Calculated properties

Within r²SCAN, Ca3GaAs3 (Pnma) (at a temperature of 600 K) is found to have a median velocity of phonons carrying heat along the best-conducting direction of 1.8 km/s and a median τ of heat-carrying phonons along the κ_max direction of 2.5 ps.